Computed values

Task: estimate the r²SCAN+rVV10 result for C12H14Br2I4N2Pb (space group P21/c).
Answer: Vzz(Br) 74.5 ×10²¹ V/m², EFG asymmetry parameter η at the Br site 0.10, magnitude of the Br quadrupole coupling constant 556 MHz and highest-frequency Br NQR line 279 MHz

Q: What does r²SCAN+rVV10 give for K2TlCuBr4 (space group Cmcm)?
A: The Vzz(K) is 1.09 ×10²¹ V/m², the EFG asymmetry parameter η at the K site is 0.79, the magnitude of the K quadrupole coupling constant is 1.59 MHz, the highest-frequency K NQR line is 0.872 MHz, the Vzz(Tl) is -2.75 ×10²¹ V/m² and the EFG asymmetry parameter η at the Tl site is 0.79.

Q: What does r2SCAN meta-GGA give for LiLaPH (space group P4/nmm, No. 129)?
A: The Vzz(Li) is -0.032 ×10²¹ V/m², the EFG asymmetry parameter η at the Li site is 0.00, the magnitude of the Li quadrupole coupling constant is 0.031 MHz, the highest-frequency Li NQR line is 0.015 MHz, the Vzz(La) is 11.7 ×10²¹ V/m² and the EFG asymmetry parameter η at the La site is 0.00.

Q: What does r²SCAN+U give for Cs2U(BO3)2 (space group R-3m, No. 166)?
A: The Vzz(Cs) is 7.15 ×10²¹ V/m², the EFG asymmetry parameter η at the Cs site is 0.00, the magnitude of the Cs quadrupole coupling constant is 0.593 MHz, the highest-frequency Cs NQR line is 0.127 MHz, the Vzz(B) is 2.64 ×10²¹ V/m² and the EFG asymmetry parameter η at the B site is 0.00.

Task: estimate the r²SCAN+rVV10 result for PbTm2Se4 (space group Pnma, No. 62).
Answer: Vzz(Pb) -4.66 ×10²¹ V/m² and EFG asymmetry parameter η at the Pb site 0.78

Q: What does r²SCAN+rVV10 give for Y2PoSe2 (space group Immm, No. 71)?
A: The Vzz(Y) is 1.25 ×10²¹ V/m², the EFG asymmetry parameter η at the Y site is 0.38, the Vzz(Po) is -13.6 ×10²¹ V/m², the EFG asymmetry parameter η at the Po site is 0.51, the Vzz(Se) is 0.85 ×10²¹ V/m² and the EFG asymmetry parameter η at the Se site is 0.19.

Q: What does r2SCAN meta-GGA give for Cu2AuGe (space group Pnma, No. 62)?
A: The Vzz(Ge) is -5.84 ×10²¹ V/m², the EFG asymmetry parameter η at the Ge site is 0.71, the magnitude of the Ge quadrupole coupling constant is 27.7 MHz and the highest-frequency Ge NQR line is 4.42 MHz.

Task: estimate the r2SCAN meta-GGA result for Ni8Pt2Si (space group C2/m).
Answer: Vzz(Si) 0.58 ×10²¹ V/m² and EFG asymmetry parameter η at the Si site 0.86

Q: What does r2SCAN meta-GGA give for Y3AlSi2 (space group Pnma)?
A: The Vzz(Al) is -0.92 ×10²¹ V/m², the EFG asymmetry parameter η at the Al site is 0.52, the magnitude of the Al quadrupole coupling constant is 3.27 MHz and the highest-frequency Al NQR line is 0.936 MHz.

Task: estimate the r²SCAN+rVV10 result for Na4AgBr5 (space group R-3m).
Answer: Vzz(Ag) 0.76 ×10²¹ V/m² and EFG asymmetry parameter η at the Ag site 0.00

Q: What does r2SCAN meta-GGA give for Zr2PtGa (space group P21/m, No. 11)?
A: The Vzz(Ga) is 6.14 ×10²¹ V/m², the EFG asymmetry parameter η at the Ga site is 0.33, the magnitude of the Ga quadrupole coupling constant is 25.4 MHz and the highest-frequency Ga NQR line is 12.9 MHz.

Q: What does r2SCAN meta-GGA give for Y2Ni3PdGa4 (space group P-4m2)?
A: The Vzz(Y) is 3.84 ×10²¹ V/m², the EFG asymmetry parameter η at the Y site is 0.06, the Vzz(Pd) is 0.33 ×10²¹ V/m², the EFG asymmetry parameter η at the Pd site is 0.00, the magnitude of the Pd quadrupole coupling constant is 5.23 MHz and the highest-frequency Pd NQR line is 1.57 MHz.